Computed values

When monoclinic copper germanium telluride (Cc) is calculated with DFT (PBEsol), the volume of the unit cell is 628.4 Å³ and the number of formula units Z is 4.

When monoclinic Pb6SSe2Te3 (C2) is calculated with PET-OMAD-S (machine-learned potential), the volume of the unit cell is 730.6 Å³ and the number of formula units Z is 2.

When monoclinic RbIn(SO4)2 (C2/m) is calculated with DFT (r2SCAN), the volume of the unit cell is 368.9 Å³ and the number of atoms in the cell is 24.

We ran DFT (r2SCAN) on monoclinic Ti5Rh (C2/m) and found that its volume of the unit cell (Z = 2) is 194.7 Å³.

When trigonal BiSiTe3 (P-31m) is calculated with optB86b-vdW, the volume of the unit cell (Z = 2) is 333.6 Å³.

We ran DFT (r2SCAN) on Tl2Mg(SeO3)2 (R-3m) and found that its volume of the unit cell (hexagonal axes, Z = 3) is 522.7 Å³.

When rhombohedral Mg3Pb4S7 (R-3m) is calculated with DFT (PBEsol), the volume of the unit cell (hexagonal axes) is 925.6 Å³, the number of atoms in the cell is 42 and the volume per atom is 22.04 Å³.

When cubic Rb2LiNF6 (Fm-3m) is calculated with SCAN+rVV10, the volume of the unit cell is 501.5 Å³ and the number of formula units Z is 4.

When orthorhombic hafnium diarsenide (Pnnm) is calculated with DFT (r2SCAN), the volume of the unit cell is 461.3 Å³, the number of atoms in the cell is 24 and the volume per atom is 19.22 Å³.

We ran MACE-MPA-0 (machine-learned potential) on orthorhombic Be4Se3S (Amm2) and found that its volume of the unit cell is 284.8 Å³, its number of formula units Z is 2 and its volume per atom is 17.80 Å³.

We ran PBE+U on trigonal La3Mn5HfO14 (P321) and found that its volume of the unit cell (23 atoms) is 324.8 Å³.

We ran r²SCAN+rVV10 on tetragonal CdAl2SiSb4 (I-42m) and found that its volume of the unit cell (Z = 2) is 471.7 Å³ and its volume per atom is 29.48 Å³.

When orthorhombic TiTaGe2Si2 (F222) is calculated with DFT (PBEsol), the volume of the unit cell is 357.4 Å³ and the number of atoms in the cell is 24.

When monoclinic Zr3CoSi3 (C2/m) is calculated with DFT (r2SCAN), the volume of the unit cell (Z = 4) is 461.2 Å³.

When BaPdTe (I41md) is calculated with HISS, the volume of the unit cell (12 atoms) is 353.8 Å³.

We ran DFT (LDA) on Mg3In (P63/mmc) and found that its volume of the unit cell is 169.4 Å³ and its number of formula units Z is 2.

When NaTe2O6 (C2/m) is calculated with DFT (PBEsol), the volume of the unit cell (36 atoms) is 561.2 Å³ and the volume per atom is 15.59 Å³.

We ran PBE+U on tetragonal NaMnVF6 (P4_2nm) and found that its volume of the unit cell (18 atoms) is 243.5 Å³.

When tetragonal PrTbO2Br2 (P4mm) is calculated with r²SCAN+rVV10, the volume of the unit cell (6 atoms) is 123.0 Å³.

We ran DFT (r2SCAN) on cubic YCd (Pm-3m) and found that its volume of the unit cell (2 atoms) is 51.98 Å³.

When monoclinic Sc5Ga2N7 (C2/m) is calculated with r²SCAN+SOC, the volume of the unit cell is 304.9 Å³, the number of formula units Z is 2 and the volume per atom is 10.89 Å³.

When LaGdCuTiO6 (P-1) is calculated with r²SCAN+U, the volume of the unit cell is 240.8 Å³ and the number of atoms in the cell is 20.

When Ti3SbO2 (P-3m1) is calculated with hybrid DFT (HSE06), the volume of the unit cell (6 atoms) is 75.83 Å³.

When tetragonal VMnCd (I4mm) is calculated with MACE-MPA-0 (machine-learned potential), the volume of the unit cell (Z = 2) is 91.22 Å³.

We ran DFT (PBE) on B1 indium(III) phosphide and found that its volume of the unit cell (Z = 4) is 170.1 Å³.

When rhombohedral Hg4ZnSe5 (R3m) is calculated with MACE-MPA-0 (machine-learned potential), the volume of the unit cell (hexagonal axes, 30 atoms) is 885.1 Å³.

When Ti4O7 (P-1) is calculated with SCAN, the volume of the unit cell (Z = 2) is 231.0 Å³.

We ran r²SCAN+rVV10 on orthorhombic BiScO4 (Cmmm) and found that its volume of the unit cell (Z = 2) is 153.4 Å³ and its volume per atom is 12.78 Å³.

When tetragonal Sr2TiSnO6 (P4/mmm) is calculated with MACE-MPA-0 (machine-learned potential), the volume of the unit cell (Z = 1) is 130.4 Å³ and the volume per atom is 13.04 Å³.

When orthorhombic SnGe2SiO8 (Imm2) is calculated with DFT (PBEsol), the volume of the unit cell is 233.8 Å³ and the number of atoms in the cell is 24.

When tetragonal Zn4BeS5 (I-4m2) is calculated with r²SCAN+rVV10, the volume of the unit cell (20 atoms) is 365.8 Å³.

When Ga3PSb2 (P3m1) is calculated with DFT (PBEsol), the volume of the unit cell (6 atoms) is 153.9 Å³ and the volume per atom is 25.65 Å³.